* monoclinic Tl<sub>2</sub>TeSe<sub>4</sub> in C2/m, No. 12, temperature: 300: Boltzmann equation in PET-MAD, on a structure that the potential relaxed and DFT didn't mean width of the phonons, as a share of their frequency, at 300 K by the Boltzmann equation in a learned potential 9.4 %